First-principles data

formula & space group & functional & mobility of electrons in the cell [cm²/(V s)] & mobility of holes in the cell [cm²/(V s)] \\
\hline
Sm2O2Se & P-3m1, #164 & AMSET (on r2SCAN's bands) & 38.9 & 29.5 \\